Q: What does PET-OMAD-S (machine-learned potential) give for K2Mg2SbBi in P4mm?
A: The volume of the unit cell is 191.7 Å³, the number of formula units Z is 1 and the volume per atom is 31.95 Å³.

Q: What does rev-vdW-DF2 give for Pd2S3 in Pmmn?
A: The unit cell volume is 207.4 Å³, the number of formula units Z is 2 and the volume per atom is 20.74 Å³.

Task: estimate the PET-MAD-S 1.6 (machine-learned potential) result for strontium hydride in P42/mnm.
Answer: conventional cell volume (6 atoms) 119.1 Å³ and volume per atom 19.85 Å³

Task: estimate the OFR2 result for NbWRuC in P-6m2.
Answer: unit cell volume 105.8 Å³, number of formula units Z 2 and volume per atom 13.23 Å³

Task: estimate the DFT (r2SCAN) result for Ce2Rh4Pt2B in I4/mmm.
Answer: conventional cell volume (18 atoms) 285.1 Å³

Q: What does PET-OMAD-S (machine-learned potential) give for KAlSe2 in I-42d?
A: The unit cell volume (16 atoms) is 450.5 Å³.

Q: What does DFT-PBEsol give for Ba2CaAlGaP4 in Cm?
A: The unit cell volume is 435.6 Å³, the number of formula units Z is 2 and the volume per atom is 24.20 Å³.

Q: What does PET-OMAD-S (machine-learned potential) give for gallium bismuthide in I4/m?
A: The conventional cell volume (16 atoms) is 404.7 Å³ and the volume per atom is 25.29 Å³.